DFT results

[G₀W₀@r²SCAN, plus r²SCAN's shift by spin-orbit coupling] Cs2HgSn3Se8 (cesium mercury tin selenide) (P212121), r2SCAN+rVV10 optimized structure: calculated band gap = 2.19 eV; vs experimental value: band gap = 1.96 eV (orthorhombic)